Computed values

Task: estimate the r2SCAN result for tetragonal Ca2Cu4Ga3Pd (space group P-4m2).
Answer: V/N 17.3 A^3/atom

Q: What does HSE06+SOC give for electrons in the conduction band of tetragonal aluminum thiophosphate (space group P-42c)?
A: The Seebeck coefficient (1e+18 cm⁻³ doping, 900 K) is -683 μV K⁻¹, the Seebeck coefficient (1e+19 cm⁻³ doping, 900 K) is -485 μV K⁻¹, the Seebeck coefficient (1e+20 cm⁻³ doping, 900 K) is -290 μV K⁻¹ and the Seebeck coefficient (1e+21 cm⁻³ doping, 900 K) is -120 μV K⁻¹.

Q: What does the study of a defect (r2SCAN, against HSE06's band edges) give for H(i) in monoclinic Cu2Ga2S3Te (space group C2)?
A: The mid-gap defect formation energy in the most favourable chemical-potential limit is 1.80 eV.

Q: What does r2SCAN+SOC give for cubic ordered GaSb0.25As0.75 (space group P-43m) (remark: The undoped crystal's own electrons and holes change the coefficient by 10 μV/K or more up to 10¹⁸ per cm³ at 600 K and up to 10¹⁹ at 900 K, and the second set's often at heavier doping and lower temperature too. Those values, of which some even have their sign reversed, hang on the gap, and on giving electrons and holes the same relaxation time. r2SCAN usually makes a gap too narrow. HSE06 gives these bands a gap of 0.69 eV)?
A: The thermopower of the undoped material at 300 K assuming DOS-proportional scattering is -551 μV K⁻¹, the thermopower of the undoped material at 600 K assuming DOS-proportional scattering is -264 μV K⁻¹ and the thermopower of the undoped material at 900 K assuming DOS-proportional scattering is -174 μV K⁻¹.

Task: estimate the r2SCAN+rVV10 result for monoclinic La6S2Se3Si (space group C2/m).
Answer: unscreened free-carrier plasma energy ħω_p 3.39 eV, lowest principal unscreened plasma frequency 2.91 eV, lowest plasmon excitation energy 11.73 eV, solar absorptance at zero transmittance 56 %, visible light transmission (VLT) through a 10 nm film 63 % and spectral width of the indefinite-permittivity range 0.00 eV

Task: estimate the MACE-MPA-0 (machine-learned potential) result for monoclinic Au2LaPt (space group C2/c).
Answer: softest optical mode frequency at q = 0 (negative if unstable) 24.38 cm-1

Q: What does r2SCAN give for cubic F6InY (space group Fm-3m)?
A: The elastic constant C11 is 222 GPa, the elastic constant C12 is 18.4 GPa and the elastic constant C44 is 11.9 GPa.

Task: estimate the r2SCAN+rVV10 result for yellow mercuric iodide (space group Cmc21).
Answer: E_above_hull 0.0 meV per atom, cohesive energy Ec 1.55 eV/atom, density 6.41 g/cm³ and formation energy with SOC -0.325 eV/atom
Experiment gives it a density of 6.09 g/cm³ (β, orthorhombic) and a formation enthalpy of -102.9 kJ/mol (yellow, 298 K). Experiment gives HgI2 (P42/nmc) a cohesive energy of 91.1 kcal/mol (298 K).

Q: What does r2SCAN give for RbK2NaCl4 (space group P2/m)?
A: The average Cl-site bond length (6 nearest neighbors) is 3.122 Å.

Q: What does r2SCAN+U give for monoclinic Ba2Cr2CuF14 (space group C2/c)?
A: The largest sphere-integrated spin magnetic moment is 1.60 μB, the avg. spin splitting (VBM − 1 eV to VBM) is 0.012 eV, the average spin splitting in the lowest 1 eV of unoccupied states is 0.008 eV and the stabilization energy of the best altermagnetic state over the best competing magnetic state is 0.0 meV per magnetic atom.

Task: estimate the HSE06+SOC result for electrons in LaF3 (space group P63/mmc) (remark: The electrons are so heavy that they may hop rather than move in bands, which the calculation assumes).
Answer: Seebeck coefficient (1e+18 cm⁻³ doping, 600 K) -867 μV K⁻¹, Seebeck coefficient (1e+19 cm⁻³ doping, 600 K) -668 μV K⁻¹, Seebeck coefficient (1e+20 cm⁻³ doping, 600 K) -470 μV K⁻¹ and Seebeck coefficient (1e+21 cm⁻³ doping, 600 K) -273 μV K⁻¹

Q: What does r2SCAN give for orthorhombic Al3CaPt (space group Pnma)?
A: The EFG tensor eigenvalue Vzz for Ca is 2.16 ×10²¹ V/m², the quadrupole asymmetry parameter for calcium is 0.46, the absolute value of eQV_zz/h at the calcium nucleus is 2.13 MHz and the highest zero-field quadrupole resonance frequency of the Ca nuclei is 0.446 MHz.

Q: What does r2SCAN give for SrMgF4 (space group P21/c)?
A: The E_above_hull is 75 meV per atom, the cohesive energy Ec is 5.13 eV/atom and the density is 3.88 g/cm³.
Measurements on SrMgF4 (Cmcm) find a density of 3.9 g/cm³ (X-ray density, X-ray powder diffraction).

Q: What does r2SCAN give for triclinic GeH2K3NO3 (space group P-1)?
A: The elastic constant C11 is 69.8 GPa, the elastic constant C12 is 22.3 GPa, the elastic constant C13 is 24.6 GPa, the elastic constant C22 is 61.4 GPa, the elastic constant C23 is 28.0 GPa and the elastic constant C33 is 52.6 GPa.

Q: What does r2SCAN give for NbCoNiRh (space group Pmmm)?
A: The electronic DOS at the Fermi energy is 0.31 per eV per atom.

Task: estimate the r2SCAN+U+rVV10 result for triclinic CoF12Ta2 (space group P-1).
Answer: valence band edge splitting ΔEv between spin channels 1.06 eV and E_CBM(opposite spin) − E_CBM 0.63 eV